YPdAl2 [Cmcm], (001) surface, ending in Al over YPd by DFT (r2SCAN) -> vacuum work function 4.13 eV
hexagonal IrLi₂Si₃(10-11) surface [P6₃/mmc], top layer Li, then Si (out of LiSi) and Ir by DFT (r2SCAN) -> vacuum work function 3.86 eV
orthorhombic GeHfRh(012) surface [Pnma] by DFT (r2SCAN) -> vacuum work function 4.03 eV
tetragonal CuTaTi(100) surface [P4/nmm], slab thickness = 8.0 Å by DFT (r2SCAN) -> vacuum work function 3.61 eV
tetragonal Cu₂Gd₂In(100) surface [P4/mbm], top layer Gd, then Cu by DFT (r2SCAN) -> vacuum work function 3.11 eV
orthorhombic N₃NbZr₃(001) surface [Cmcm], slab thickness = 9.2 Å by r2SCAN+SOC -> vacuum work function 2.97 eV
tetragonal LaP₂Rh₂(101) surface [P4/nmm], top layer P, then Rh by DFT (r2SCAN) -> vacuum work function 4.31 eV
rhombohedral CsRhSe₂(11-20) surface [R3m], slab thickness = 3.9 Å by DFT (r2SCAN) -> vacuum work function 2.92 eV
orthorhombic Ga₄Y₃Zn₄(100) surface [Immm], top layer Ga4Y3Zn4, then Ga4Y3Zn4 by DFT (r2SCAN) -> vacuum work function 4.03 eV
orthorhombic Mg₂Ni₃Pt(130) surface [Cmcm] by DFT (r2SCAN) -> vacuum work function 4.19 eV
tetragonal SnTa₂(110) surface [I4/mmm], slab thickness = 10.0 Å by DFT (r2SCAN) -> vacuum work function 4.46 eV
orthorhombic Pt₂SiY(100) surface [Pnma], slab thickness = 10.9 Å by DFT (LDA) -> vacuum work function 5.07 eV
orthorhombic PdSbZr(101) surface [Pnma] by DFT-PBEsol -> vacuum work function 3.77 eV
tetragonal AgAu₅Si(111) surface [P4/mmm] by DFT (r2SCAN) -> vacuum work function 4.91 eV